According to r²SCAN, LaNiRhSb2 (lanthanum nickel rhodium antimonide) in P4/nmm has a resistivity times mean free path along worst axis of 50.5 ×10⁻¹⁶ Ω m².
According to HSE, Na2IrN (sodium iridium nitride) in P-3m1 has a calculated band gap of 0.0 eV.
According to r²SCAN, NaMgNiIO6 in P312 has a mean electron mass of 0.58 electron masses.
At the an estimate of Ce³⁺'s light (r2SCAN+U ΔSCF and a learned potential's force constants) level, Sr2LaAlO5 (strontium lanthanum aluminum oxide) in Ima2 (site: Sr2) shows an estimated Stokes shift of Ce³⁺ of 0.44 eV and an estimated width of each of Ce³⁺'s two emission bands at 300 K of 271 meV.
According to r²SCAN, CaAu4Si2 in Cmmm (remark: metallic, and in good metals electrons carry most of the heat) has a bulk over shear modulus of 4.00, a longitudinal sound speed of 3.50 km/s, a transverse sound speed of 1.52 km/s, a mean sound speed of 1.71 km/s, a Debye temperature of 193 K and a minimum lattice thermal conductivity of 0.52 W/(m K).
At the r²SCAN level, the Fe-Ir-Zn-Sn compound FeIr4Zn2Sn in P4/mmm shows a volume of 14 Å³ per atom.
According to HSE06+SOC, conduction electrons in MgSr2BaSi2O8 in P-3m1 has a highest power factor over relaxation time (with a coefficient of at least 100 microvolt per K, 900 K) of 15 ×10¹⁰ W/(m K² s).
According to HSE, a neutral vacancy on the Mo sublattice (V_Mo) (next to 4 Se and 2 Te) in MoTaSe3Te in Pmm2 (cell size N_atoms = 24) (remark: doubtful: the cells may differ in a second way, such as a distortion that only some of them made, so their differences needn't come from the stated change) has a density of states within about 0.4 eV of the Fermi level of 0.302 states/eV per atom.
At the r2SCAN with HSE06 band edges level, As on Se's site in ternary skutterudite Rh2Ge3Se3 in R-3 (site 18f at 0.02 0.19 0.33, in the growth that favours it most) shows a formation energy with Fermi level at valence band top (charge 0) of 0.20 eV and a formation energy with Fermi level at valence band top (charge -1) of 0.20 eV.
According to HSE, Ca4C3S in R3m has a calculated band gap of 0.0 eV.
At the GGA-PBEsol level, InGa2AlAs4 (indium gallium aluminum arsenide) in Cm (lattice parameters set to InGa2AlP4 values) (remark: doubtful) shows a static permittivity of 13.
At the PBEsol+DMFT level, Ca2FeO3 (calcium iron oxide) in Immm (remark: not the ground state) shows a largest lasting moment of a d shell in the paramagnet of 3.877 μB and a largest instantaneous moment of a d shell of 3.894 μB.
According to r2SCAN+rVV10 with HSE06 band edges, a vacancy on the Ga sublattice (V_Ga) in CsGaSe3 (cesium gallium selenide) in P21/c (remark: further charges may be stable) has a unpaired electrons (charge +1) of 0.00, a unpaired electrons (charge 0) of 1 and a unpaired electrons (charge -1) of 0.00.
At the r2SCAN+rVV10 level, amorphous La59Si30Zr11 oxide (remark: a learned potential made the glass) shows an electronic dielectric constant of 3.69 and a static dielectric constant of 18.7.
In the lab, Ca3P2 (phase not stated) shows a formation enthalpy of -120.5 kcal/mol. At the r²SCAN level, Ca3P2 (calcium phosphide) in R-3c shows an energy of formation of -1.3 eV per atom.
At the r²SCAN level, Ca2Mg3Au2Ga in Cm shows a field gradient Vzz (Ga) of -1.89 ×10²¹ V/m², a field gradient's asymmetry (Ga) of 0.87, a quadrupole coupling size (Ga) of 7.83 MHz and a highest NQR line (Ga) of 4.39 MHz.
At the r²SCAN level, Ca4Au4Bi3As (calcium gold bismuth arsenide) in Imm2 shows a density of 8.928 g/cm³, a mean distance to the nearest neighbour of 2.856 Å, a lattice constant a of 4.667 Å, a lattice constant b of 16.01 Å, a lattice constant c of 8.214 Å and a mean distance from the Bi site to its 3 nearest neighbours of 2.826 Å.
According to HSE, MgGeTeO6 in P312 has an energy of formation of -1.7 eV per atom.
At the r²SCAN level, VTcN in P4/nmm shows a volume of 11 Å³ per atom.
According to HSE, Bi substituting for Te (site 2 of 3) in Mg2Cd3Se2Te3 in Cm (1 in 9) has a calculated widest gap near the Fermi level of 1.076 eV and a calculated gap between filled and empty levels of 0.000 eV.
According to r²SCAN, Mg4SeTe3 in R3m ((0001) in-plane biaxial strain of -0.8%) has a calculated band gap of 2.6 eV.
According to r²SCAN, the Co-In compound CoIn8 in P-62m has a bulk modulus of 48 GPa.
According to r²SCAN, PbCu2O2 in C2/c has a static permittivity of 17.
According to r²SCAN, Nb3Co2Si (niobium cobalt silicide) in Fd-3m has a mean Bader charge (Nb) of 0.64 e, a mean Bader charge (Co) of -0.74 e and a mean Bader charge (Si) of -0.43 e.